Formula; Symmetry; Functional; Volume of the unit cell [Å³]; Number of atoms in the cell
orthorhombic ordered Tl₃Ta₀.₅Nb₀.₅O₄; Amm2; MACE-MPA-0 (machine-learned potential); 721.8; 32
CaY3CuAu3Si4; P-6m2; DFT (r2SCAN); 246.2; 12